DFT results

Compound; Space group; Case; Method; Remark; Result
monoclinic MoBi₆O₁₂; P2₁; -; r²SCANh, of the electrons alone, at long wavelengths; -; "refractive index 2.198; birefringence 0.076"
trigonal CsK₂HoP₂O₈; P3̄m1; K_Ho; HSE06; "further charges may be stable; 4f levels left out"; "transition level above valence band (-1/-2) 1.42 eV; transition level below conduction band (-1/-2) 5.38 eV"
orthorhombic Ti₃HfN₄; Pmmm; -; LDA; -; energy of formation -2.17 eV/atom
monoclinic CrCuNaS₃; P2₁/m; -; r²SCAN; -; "states at the Fermi level per eV per atom of its element (Cu 3d) 0.42; states at the Fermi level per eV per atom of its element (Cr 3d) 0.31; states at the Fermi level per eV per atom of its element (S 3p) 0.38"
orthorhombic Sn₂Sr₃S₇; Pbam; -; r²SCAN; -; energy of formation -1.48 eV/atom
rhombohedral MoLa₆O₁₂; R3̄; for T = 600 K; r²SCAN; -; "lattice thermal conductivity 1.8 W/(m K); isotopically pure lattice thermal conductivity 1.8 W/(m K); lattice thermal conductivity in 100 nm grains 1.6 W/(m K); lattice thermal diffusivity 0.75 mm²/s; isochoric heat capacity 2.46 MJ/(m³ K); heat capacity weighted anharmonic linewidth percent of frequency 7.4"
orthorhombic Be₃Cu₄Sc₂; Fmmm; -; r²SCAN; -; "absorption of a small sphere in water (400 to 700 nm) 20 μm²/μm³; absorption of a small sphere in water (700 to 1350 nm) 6.0 μm²/μm³"
BiNiTe; Pmn21; -; r²SCAN; -; "states at the Fermi level per eV per atom of its element (Bi 6s) 0.069; states at the Fermi level per eV per atom of its element (Bi 6p) 0.37; states at the Fermi level per eV per atom of its element (Ni 3d) 0.75; states at the Fermi level per eV per atom of its element (Te 5s) 0.048; states at the Fermi level per eV per atom of its element (Te 5p) 0.51"
tetragonal Al₄Ta₂Zr; I4/mmm; neutral Al_Zr, simulation box of 28 atoms; OFR2; -; density of states within about 0.4 eV of the Fermi level 0.439 states/eV per atom
orthorhombic CaErO₄B; Pnma; -; r²SCAN; 4f levels left out; "energy above hull 0.0 meV/atom; density 5.35 g/cm³"
Pd4SnSi3; Pm; -; r²SCAN; -; "elastic constant (C11) 200 GPa; elastic constant (C12) 129 GPa; elastic constant (C13) 110 GPa; elastic constant (C22) 166 GPa; elastic constant (C23) 122 GPa; elastic constant (C33) 192 GPa"
hexagonal Cr₃Ba₅O₁₂F; P6₃; -; r²SCAN+U shifted to the HSE06 gap; -; "refractive index at long wavelengths 1.88; electronic permittivity 3.52; refractive index at 589 nm 1.97; birefringence at long wavelengths 0.004; birefringence at 589 nm 0.005; onset of direct absorption at 1 per μm 2.41 eV"
thortveitite-type In₂Si₂O₇; -; -; LDA+U; -; "calculated widest gap near the Fermi level 2.826 eV; calculated gap between filled and empty levels 2.826 eV"
rhombohedral ZnAu₂Mg₄; R3̄m; -; r²SCAN; -; "width of hyperbolic range 0.00 eV; mean interband ε2 from 800 to 2500 nm 46"
2H-NbLiS₂; P6₃/mmc; for T = 600 K; r²SCAN; -; "lattice thermal conductivity within one 100 nm grain (a) 7.0 W/(m K); lattice thermal conductivity within one 100 nm grain (b) 7.0 W/(m K); lattice thermal conductivity within one 100 nm grain (c) 1.1 W/(m K)"
Mo5Mn; Cmmm; -; r²SCAN; -; "magnetisation 0.29 T; spin polarisation at Fermi level 14 %"